compound; space group; system; functional; remark; result; lab value
BaNiZn2; Cmcm; -; r²SCAN; -; "width of the hyperbolic frequency range 0.00 eV; avg. Im ε_inter for λ from 800 to 2500 nm 32"; -
ScNiPdGa; F-43m; -; r²SCAN; -; "volume-normalised absorption cross-section of a small spherical particle in water over 400–700 nm 21 μm²/μm³; volume-normalised absorption cross-section of a small spherical particle in water over 700–1350 nm 6.4 μm²/μm³"; -
NbV₂Fe₃; P4/mmm; -; r²SCAN; metallic, and in good metals electrons carry most of the heat; "bulk-to-shear modulus ratio 1.69; speed of longitudinal sound waves 5.57 km/s; sound velocity vT (shear mode) 3.20 km/s; average elastic wave velocity vm 3.55 km/s; Debye temperature 447 K; minimum phonon thermal conductivity 1.2 W m⁻¹ K⁻¹"; -
Pd₅Ag₂Cu₂Sn₃; Imm2; -1.2% uniaxial deformation along [001]; PET-OMat-S (machine-learned potential); -; "strain-induced change in total energy 0.448 meV atom⁻¹; uniaxial stress σ (positive in tension) -0.694 GPa"; -
Y₆BiSe₅; C2/m; -; r2SCAN+rVV10; -; N(EF) including spin-orbit coupling 0.42 per eV per atom; -
CsNa₂VSe₄; I-42m; -; r2SCAN+rVV10; -; "principal EFG component Vzz at the Se site 4.93 ×10²¹ V/m²; η of the EFG at Se 0.01"; -
vanadium(IV) oxide; P-1; -; r2SCAN+U; -; "TC 107 K; mean-field estimate of the ordering temperature 161 K; paramagnetic Curie–Weiss temperature 161 K; magnon bandwidth 149 meV; spin-wave stiffness constant D 123 meV Å²; exchange constant A 1.5 pJ/m"; VO2 (P42/mnm): Curie-Weiss temperature = -629 K (fit above the metal-insulator transition)
Ca₂MgSbN; P4/mmm; conduction-band electrons; r2SCAN with spin–orbit coupling; The undoped crystal's own electrons and holes change the coefficient by 10 μV/K or more up to 10¹⁹ per cm³ at 300 K, up to 10¹⁹ at 600 K and up to 10²⁰ at 900 K, and the second set's often at heavier doping and lower temperature too. Those values, of which some even have their sign reversed, hang on the gap, and on giving electrons and holes the same relaxation time. r2SCAN usually makes a gap too narrow. HSE06 gives these bands a gap of 0.05 eV; "S (900 K, doping 1e+18 cm⁻³) 18 μV/K; S (900 K, doping 1e+19 cm⁻³) -12 μV/K; S (900 K, doping 1e+20 cm⁻³) -106 μV/K"; -
NaCaAs; Pnma; -; r²SCAN; -; "density-of-states mass of conduction electrons 0.24 m_0; effective density of states in the conduction band at 300 K 2.9e+18 cm^-3; energy separation between the two lowest conduction bands 0.17 eV; effective mass of a hole (m*h) 0.80 m_0; mh* (DOS) 1.3 m_0; effective valence band density of states (300 K) 3.9e+19 cm^-3"; -
monoamminelithium chloride; Cmc2₁; -; r2SCAN with spin–orbit coupling; -; "SOC-induced valence-band spin splitting 2 meV; spin-splitting energy ΔE (CB) 0.00 meV"; -
Li3Y7Ge2S8; P1; -; HSEsol; -; atomic volume 21.4 Å³/atom; -
BaCuSeF; P4/nmm; -; r²SCAN; -; static dielectric constant κ 13.0; -
Ga4TiO8; Cmc21; no spin; r²SCAN; -; computed energy gap 3.59 eV; -
MgSiAsP; P-4; 2 + 2 superlattice; r²SCAN; -; atomic volume 22.0 Å³/atom; -
Li₂B₃O₄F₃; P2₁2₁2₁; -; r²SCAN; -; "optical permittivity ε_opt 2.02; ionic dielectric constant 2.11; refractive index (RI) 1.42; birefringence 0.077; below-gap reflectance 0.030; αel 7.87 Å³ per formula unit"; -
Mn₃Ir; Pmmn; -; r²SCAN; -; formation enthalpy -0.34 eV atom⁻¹; -
stannite Cu2ZnGeSe4; I-42m; -; r2SCAN with spin–orbit coupling; The undoped crystal's own electrons and holes change the coefficient by 10 μV/K or more up to 10¹⁹ per cm³ at 300 K, up to 10²⁰ at 600 K and up to 10²⁰ at 900 K, and the second set's often at heavier doping and lower temperature too. Those values, of which some even have their sign reversed, hang on the gap, and on giving electrons and holes the same relaxation time. r2SCAN usually makes a gap too narrow. HSE06 gives these bands a gap of 0.73 eV; "intrinsic charge-carrier density (ni, 300 K) 4.7e+17 cm^-3; intrinsic charge-carrier density (ni, 600 K) 4.7e+18 cm^-3; intrinsic charge-carrier density (ni, 900 K) 2e+19 cm^-3"; -
ZrNi3Ga2; P63/mmc; -; r²SCAN; -; "number of 4d electrons per zirconium atom in filled states 3.1; mean energy of the filled zirconium 4d states measured from the Fermi level -2.60 eV; number of 3d electrons per nickel atom in filled states 8.8; mean energy of the filled nickel 3d states measured from the Fermi level -2.22 eV; number of 4s electrons per gallium atom in filled states 1.2; mean energy of the filled gallium 4s states measured from the Fermi level -7.28 eV"; -
CaV0.5Sn0.5O3; Pnma; random alloy; HSE; -; computed energy gap 2.61 eV; -
CsO₃Cl; R3m; -; r²SCAN; -; formation enthalpy -0.85 eV atom⁻¹; formation enthalpy = -98.4 kcal/mol, or -0.853 eV/atom (298 K)
Sr₃Zn₃Bi; P6₃/m; -; r²SCAN; -; "volume-normalised absorption cross-section of a small spherical particle in water over 400–700 nm 22 μm²/μm³; volume-normalised absorption cross-section of a small spherical particle in water over 700–1350 nm 5.7 μm²/μm³"; -
Pd₃AgAu; C2/m; -; r²SCAN; -; spin contribution to the total magnetic moment with SOC 0.00 μB per formula unit; -
Ba₂Mg₅Sn₃; Ibam; -; r²SCAN; -; formation enthalpy -0.46 eV atom⁻¹; -
Ti₂Rh₂SbAs; Pm; P dopant on an As site, Wyckoff 1a (0.25, 0, 0.24), at the chemical potential limit that most favors the defect; r2SCAN with HSE06 band edges; -; charge-state 0 formation energy (EF at the VB maximum) 0.58 eV; -
Rh₇Pt₃; C2/m; -; r²SCAN; -; magnetic moment 0.00 μB/atom; -
Pm-3m YZn(100) on Pnma BaCO3(001), fit 2; -; -; r2SCAN+rVV10; this method failed a lab check: work of separation; work of separation 0.530 J m⁻²; -
LiRhI₄; C2/m; -; r2SCAN+rVV10; -; "hole mass along the b-axis 0.40 m_0; effective mass of holes in a direction inclined at 27° to [101] 1.2 m_0; effective mass of holes in a direction inclined at 6° to [10−1] 4.0 m_0"; -
Pb3Zn3V2TeO14; P321; -; Meep, on r2SCAN+rVV10 with the gap of HSE06; -; "wire-grid PER at 248 nm 10.9 dB; TM transmittance of the wire-grid polarizer at 248 nm 67 %"; -
Ca₄Ag₃Sn; R-3m; (0001)-oriented surface, Ag termination above Ca, Ag, Ca and Ag and, on the other side, Ca termination above Sn; r²SCAN; -; "mean specific surface energy 0.65 J m⁻²; half the trace of the mean surface stress tensor (tensile positive) 0.5 N/m"; -
Ba₂Zn₂Al; C2/m; -; r²SCAN; -; "number of 5p electrons per barium atom in filled states 6.0; mean energy of the filled barium 5p states measured from the Fermi level -14.13 eV; number of 3d electrons per zinc atom in filled states 10; mean energy of the filled zinc 3d states measured from the Fermi level -7.22 eV; number of 3p electrons per aluminum atom in filled states 3.4; mean energy of the filled aluminum 3p states measured from the Fermi level -1.72 eV"; -
SrAg₂F₆; P2₁/m; -; r²SCAN; -; "C44 20.3 GPa; C55 22.4 GPa; C66 26.0 GPa; C15 2.0 GPa; C25 -4.3 GPa; C35 -3.0 GPa"; -
IrAlSi; Cmce; -; r²SCAN; -; formation enthalpy -0.80 eV atom⁻¹; -